First-principles data

* Sc3HfIr4 in I4/mmm, No. 139: DFT-r2SCAN conventional cell volume (16 atoms) 269.6 Å³
* Ni4GeSi3 in Pmc2_1, No. 26: DFT-PBEsol volume of the unit cell 194.3 Å³, number of formula units Z 2, volume per atom 12.14 Å³
* PtTe in P4_2/mmc, No. 131: DFT-r2SCAN volume of the conventional unit cell (4 atoms) 106.3 Å³, volume per atom 26.58 Å³
* Y8ThC2N4F6 in C2/m, No. 12: DFT-r2SCAN volume of the conventional unit cell (42 atoms) 621.2 Å³
* AlGaAs2 in P3m1, No. 156: DFT (LDA) unit cell volume 89.05 Å³, number of formula units Z 1, volume per atom 22.26 Å³
* Lu2O2(SO4) (lutetium oxysulfate) in I-42m, No. 121: r2SCAN+rVV10 conventional cell volume 214.6 Å³, number of atoms in the cell 18
* La2Ga2Se in R-3m: r2SCAN+rVV10 unit-cell volume (hexagonal axes) 384.0 Å³, number of formula units Z 3, volume per atom 25.60 Å³
* GaBAsSb in Immm, No. 71: PW91 unit cell volume 157.0 Å³, number of formula units Z 2, volume per atom 19.63 Å³
* alpha-sodium ferrite: DFT-PBE unit cell volume (hexagonal axes) 130.3 Å³, number of formula units Z 3
* TiNb2TaC4 in Pmm2, No. 25: OFR2 conventional cell volume (8 atoms) 87.13 Å³
* V2Ag3Au5 in Amm2, No. 38: SevenNet-0 (machine-learned potential) (remark: doubtful: it relaxed to a cell whose proportions differ from the given one's by over 8%) volume of the conventional unit cell 341.2 Å³, number of formula units Z 2
* MoTa2W5 in Pm, No. 6: DFT-r2SCAN conventional cell volume 130.3 Å³, number of formula units Z 1
* tetragonal strontium hafnate in I4/mcm, No. 140: MACE-MPA-0 (machine-learned potential) volume of the conventional unit cell 278.9 Å³, number of formula units Z 4
* K2TaNbO6 in P4/mmm: DFT-r2SCAN volume of the conventional unit cell 127.6 Å³, number of formula units Z 1
* AgSbO2 in C2/c: MACE-MPA-0 (machine-learned potential) (remark: doubtful: it relaxed to a cell whose proportions differ from the given one's by over 8%) cell volume (Z = 4) 303.6 Å³, volume per atom 18.97 Å³
* YPdAu4 in Cmcm: DFT-r2SCAN volume of the conventional unit cell 445.4 Å³, number of formula units Z 4, volume per atom 18.56 Å³
* Ti6AgAu in I4/mmm, No. 139: PET-OMat-S (machine-learned potential) conventional cell volume 271.7 Å³, number of formula units Z 2
* SrFeOsO6 in P312: DFT-PBEsol (remark: doubtful) cell volume (9 atoms) 117.0 Å³
* Na2Li2Ta3NbTe8 in Cm, No. 8: PET-MAD-S 1.6 (machine-learned potential) volume of the conventional unit cell 771.6 Å³, number of atoms in the cell 32
* C12H10Cl2CdN2O4 in P-1, No. 2: rVV10 conventional cell volume (31 atoms) 339.6 Å³, volume per atom 10.96 Å³
* tellurium-I: r2SCAN+rVV10 volume of the unit cell 102.8 Å³, number of atoms in the cell 3
* Pb4CdS2Te3 in Cm: DFT-r2SCAN unit-cell volume 615.7 Å³, number of atoms in the cell 20
* CeOs2Si2 in I4/mmm: DFT-r2SCAN unit cell volume 172.4 Å³, number of formula units Z 2
* Mn3Co4Si in Im-3m: DFT-r2SCAN cell volume 179.2 Å³, number of atoms in the cell 16, volume per atom 11.20 Å³
* CoAu5 in P4/mmm, No. 123: DFT-PBEsol unit-cell volume 95.76 Å³, number of formula units Z 1
* TiIn3 in I4/mmm: optB88-vdW unit cell volume 174.3 Å³, number of atoms in the cell 8
* CuAlTe2 (copper aluminum ditelluride) in P4_2/m, No. 84: PET-OMat-S (machine-learned potential) unit cell volume 268.1 Å³, number of atoms in the cell 8
* LaCrF6 in R-3m, No. 166: r2SCAN+U unit cell volume (hexagonal axes, Z = 3) 292.1 Å³
* Nd2Fe4Ir13 in R3m, No. 160: DFT-r2SCAN cell volume (hexagonal axes) 894.9 Å³, number of atoms in the cell 57
* ScBN2 in Cm, No. 8: rVV10 cell volume V 314.3 Å³, number of formula units Z 8
* GeSi5 in Pmn2_1, No. 31: PET-OMAD-S (machine-learned potential) unit cell volume (12 atoms) 244.9 Å³
* Ga2Al3BAs6 in P3m1, No. 156: MACE-MPA-0 (machine-learned potential) unit-cell volume 265.3 Å³, number of atoms in the cell 12